Calculated properties

formula & symmetry & system & functional & result & measured \\
\hline
hexagonal MgNi$_3$ & P6$_3$/mmc & - & PBEsol+DMFT & Sommerfeld coefficient γ 44.76 mJ/(mol K²) & - \\
MoRuGe & P-6m2 & (11-20) surface, 4.2 Å film & PBEsol+DMFT & Sommerfeld coefficient γ 6.636 mJ/(mol K²) & - \\
Ru2Ir3Co2 & C2/m & - & PBEsol+DMFT & Sommerfeld coefficient γ 32.053 mJ/(mol K²) & - \\
tetragonal Sc$_2$RuNi & P4/mmm & - & PBEsol & frequency of the lowest Γ-point optical mode (negative values denote imaginary frequencies) 142.8 cm⁻¹; directionally averaged linear coefficient of thermal expansion (CTE) at 300 K 9.404 ×10⁻⁶ K⁻¹; α$_{⊥c}$(300 K) 8.427 ×10⁻⁶ K⁻¹; CTE ∥ c at 300 K 11.36 ×10⁻⁶ K⁻¹; Grüneisen parameter at 300 K 1.548; C$_p$ at 300 K 95.36 J/(mol K) & - \\
tetragonal In$_3$As$_2$P & I$\bar{4}$m2 & - & PET-OMAD-S (machine-learned potential) & frequency of the lowest Γ-point optical mode (negative values denote imaginary frequencies) 48.87 cm⁻¹; directionally averaged linear coefficient of thermal expansion (CTE) at 300 K 5.070 ×10⁻⁶ K⁻¹; Grüneisen parameter at 300 K 0.598; C$_p$ at 300 K 140.94 J/(mol K); S at 298.15 K 221.76 J/(mol K) & - \\
TaTiSi & P4/mbm & 1 + 1 superlattice & PBEsol+DMFT & Sommerfeld coefficient γ 4.692 mJ/(mol K²) & - \\
orthorhombic HfTaNi$_4$Si$_4$ & Cmmm & at a pressure of 5 GPa & PBEsol+DMFT & Sommerfeld coefficient γ 10.81 mJ/(mol K²) & - \\
orthorhombic Cs$_3$TaSe$_4$ & Pnma & - & r²SCAN+rVV10 & lattice vibrational entropy at 50 K 100.8 J/(mol K); lattice vibrational entropy at 100 K 199.2 J/(mol K); lattice vibrational entropy at 200 K 321.6 J/(mol K); lattice vibrational entropy at 298 K 396.8 J/(mol K); lattice vibrational entropy at 600 K 534.4 J/(mol K); lattice vibrational entropy at 1000 K 636.0 J/(mol K) & - \\
tetragonal Ni$_3$P$_2$ & P$\bar{4}$m2 & - & PBEsol+DMFT & Sommerfeld coefficient γ 9.290 mJ/(mol K²) & - \\
tetragonal AgGa$_8$ & I4/mmm & - & r2SCAN & E_above_hull 131 meV per atom; atomization energy per atom 2.71 eV atom⁻¹; density of states at the Fermi level 0.36 per eV per atom; band-structure Sommerfeld coefficient γ$_{band}$ 7.56 mJ/(mol K²); calculated density 6.97 g/cm3 & - \\
trigonal SrCaCu$_2$Ge$_2$ & P$\bar{3}$m1 & - & r2SCAN & E_above_hull 27 meV per atom; atomization energy per atom 3.71 eV atom⁻¹; density of states at the Fermi level 0.62 per eV per atom; band-structure Sommerfeld coefficient γ$_{band}$ 8.82 mJ/(mol K²); calculated density 5.05 g/cm3 & - \\
hexagonal Y$_3$InN$_2$ & P6$_3$/mmc & - & r2SCAN & E_above_hull 49 meV per atom; atomization energy per atom 5.53 eV atom⁻¹; density of states at the Fermi level 0.32 per eV per atom; band-structure Sommerfeld coefficient γ$_{band}$ 4.56 mJ/(mol K²); calculated density 5.98 g/cm3 & - \\
tetragonal YNi$_2$SiP & I4mm & - & PBEsol+DMFT & Sommerfeld coefficient γ 5.365 mJ/(mol K²) & - \\
bcc Mo & - & -0.5% strain applied along the [110] axis & PBEsol+DMFT & Sommerfeld coefficient γ 1.511 mJ/(mol K²) & unstrained Mo (Im-3m): Sommerfeld coefficient 1.83 mJ/(mol K²) (natural isotopic composition) \\
trigonal Pt$_2$TiO$_6$ & P$\bar{3}$1m & - & r²SCAN, quasi-harmonic to first order, at constant pressure, with the electrons' part, if any & heat capacity at constant pressure at 300 K (r2SCAN) 162.9 J/(mol K) & - \\
MgSrBaTe3 & Pnma, #62 & - & r²SCAN+rVV10 & heat capacity C$_v$ at 50 K 79.8 J/(mol K); heat capacity C$_v$ at 100 K 119.4 J/(mol K); heat capacity C$_v$ at 200 K 139.8 J/(mol K); heat capacity C$_v$ at 298 K 145.2 J/(mol K); heat capacity C$_v$ at 600 K 148.2 J/(mol K); heat capacity C$_v$ at 1000 K 149.4 J/(mol K) & - \\
Sc2BiP & P63/mmc & - & r2SCAN & E_above_hull 31 meV per atom; atomization energy per atom 4.67 eV atom⁻¹; density of states at the Fermi level 0.44 per eV per atom; band-structure Sommerfeld coefficient γ$_{band}$ 4.16 mJ/(mol K²); calculated density 6.05 g/cm3; DFT+SOC formation energy -1.235 eV atom⁻¹ & - \\
CrFe4Ir & F-43m & - & r2SCAN & E_above_hull 113 meV per atom; atomization energy per atom 4.88 eV atom⁻¹; density of states at the Fermi level 0.48 per eV per atom; band-structure Sommerfeld coefficient γ$_{band}$ 6.72 mJ/(mol K²); calculated density 10.25 g/cm3; DFT+SOC formation energy -0.001 eV atom⁻¹ & - \\
orthorhombic ScRh$_4$Ge$_2$ & Pnma & - & r2SCAN & E_above_hull 0.0 meV per atom; atomization energy per atom 5.58 eV atom⁻¹; density of states at the Fermi level 0.40 per eV per atom; band-structure Sommerfeld coefficient γ$_{band}$ 6.65 mJ/(mol K²); calculated density 9.63 g/cm3 & - \\
ScNi2Ag & P4/mmm & - & r2SCAN & E_above_hull 140 meV per atom; atomization energy per atom 4.28 eV atom⁻¹; density of states at the Fermi level 0.28 per eV per atom; band-structure Sommerfeld coefficient γ$_{band}$ 2.64 mJ/(mol K²); calculated density 7.95 g/cm3 & - \\
orthorhombic RuB$_2$ & - & - & r2SCAN & heat capacity C$_v$ at 50 K 3.3 J/(mol K); heat capacity C$_v$ at 100 K 13.8 J/(mol K); heat capacity C$_v$ at 200 K 33.9 J/(mol K); heat capacity C$_v$ at 298 K 48.6 J/(mol K); heat capacity C$_v$ at 600 K 66.3 J/(mol K); heat capacity C$_v$ at 1000 K 71.4 J/(mol K) & - \\
Zr3GaC2 & P63/mmc & - & r2SCAN & E_above_hull 0.0 meV per atom; atomization energy per atom 6.77 eV atom⁻¹; density of states at the Fermi level 0.24 per eV per atom; band-structure Sommerfeld coefficient γ$_{band}$ 3.42 mJ/(mol K²); calculated density 6.46 g/cm3 & - \\
sulvanite Cu3VS4 & P-43m & - & r2SCAN & heat capacity C$_v$ at 50 K 40.8 J/(mol K); heat capacity C$_v$ at 100 K 94.4 J/(mol K); heat capacity C$_v$ at 200 K 153.6 J/(mol K); heat capacity C$_v$ at 298 K 176.0 J/(mol K); heat capacity C$_v$ at 600 K 192.8 J/(mol K); heat capacity C$_v$ at 1000 K 196.8 J/(mol K) & - \\
tetragonal CoNiPt$_4$ & P4/mmm & - & r2SCAN & E_above_hull 4 meV per atom; atomization energy per atom 5.49 eV atom⁻¹; density of states at the Fermi level 0.80 per eV per atom; band-structure Sommerfeld coefficient γ$_{band}$ 11.34 mJ/(mol K²); calculated density 17.83 g/cm3; DFT+SOC formation energy -0.119 eV atom⁻¹ & - \\
tetragonal Eu$_2$AgTe$_4$ & P$\bar{4}$m2 & - & r²SCAN+rVV10 & E_above_hull 0.0 meV per atom; atomization energy per atom 3.74 eV atom⁻¹; density of states at the Fermi level 0.79 per eV per atom; band-structure Sommerfeld coefficient γ$_{band}$ 13.02 mJ/(mol K²); calculated density 7.37 g/cm3; DFT+SOC formation energy -1.172 eV atom⁻¹ & - \\
monoclinic LaYb$_3$S$_6$ & P2$_1$/m & - & r²SCAN+rVV10 & E_above_hull 56 meV per atom; atomization energy per atom 5.14 eV atom⁻¹; density of states at the Fermi level 0.47 per eV per atom; band-structure Sommerfeld coefficient γ$_{band}$ 11.1 mJ/(mol K²); calculated density 6.13 g/cm3; DFT+SOC formation energy -2.224 eV atom⁻¹ & - \\
rock-salt TiN & Fm-3m & - & r2SCAN & heat capacity at constant pressure (T = 300 K) 37.8 J/(mol K); heat capacity per unit mass at 300 K 0.611 J/g·K; electronic specific heat C$_{el}$ 0.6 J/(mol K) & heat capacity 8.86 cal/(mol K) (298.15 K, low-temperature calorimetry) \\
orthorhombic Fr$_2$KU$_2$Si$_4$O$_{14}$ & Cmmm & - & r²SCAN+U & E_above_hull 0.0 meV per atom; density of states at the Fermi level 0.05 per eV per atom; band-structure Sommerfeld coefficient γ$_{band}$ 2.8 mJ/(mol K²); calculated density 5.62 g/cm3; Fermi-level DOS including spin-orbit effects 0.06 per eV per atom & - \\
cubic La$_3$Mg$_2$Pd$_6$ & Im$\bar{3}$m & - & r2SCAN & E_above_hull 50 meV per atom; atomization energy per atom 4.38 eV atom⁻¹; density of states at the Fermi level 0.48 per eV per atom; band-structure Sommerfeld coefficient γ$_{band}$ 12.4 mJ/(mol K²); calculated density 7.77 g/cm3 & - \\
CoAgSn4 & P4/mmm & - & PBEsol+DMFT & Sommerfeld coefficient γ 8.922 mJ/(mol K²) & - \\
hexagonal CaZrSe$_3$ & P6$_3$/mmc & - & r²SCAN+rVV10 & E_above_hull 367 meV per atom; atomization energy per atom 4.77 eV atom⁻¹; density of states at the Fermi level 0.09 per eV per atom; band-structure Sommerfeld coefficient γ$_{band}$ 1.05 mJ/(mol K²); calculated density 4.60 g/cm3 & - \\
monoclinic Ni$_2$Rh$_3$O$_8$ & C2/m & - & r²SCAN+U & E_above_hull 124 meV per atom; density of states at the Fermi level 0.40 per eV per atom; band-structure Sommerfeld coefficient γ$_{band}$ 12.3 mJ/(mol K²); calculated density 6.51 g/cm3 & - \\